MnTiZr [Imma] by r2SCAN => Zr 4d partial density of states at the Fermi level per eV per Zr atom 0.62, Ti 3d partial density of states at the Fermi level per eV per Ti atom 1.13, Mn 3d partial density of states at the Fermi level per eV per Mn atom 0.82
La2Zn2O5 [Pnma], N on O's site, site 4c at 0.4 0.25 0.88 by r2SCAN with HSE06 band edges (remark: further charges may be stable) => (0/1-) thermodynamic transition level above the valence band edge 0.30 eV, (0/1-) thermodynamic transition level below the conduction band edge 3.09 eV
Nb2Se(001) slab [C2/m], outermost layer Nb, subsurface Se by r2SCAN => out-of-plane displacement of outer niobium atoms (positive away from the slab centre) -0.35 Å
amorphous In55Zn39Ga6 oxide by r2SCAN (remark: a learned potential made the glass) => static k value 13.681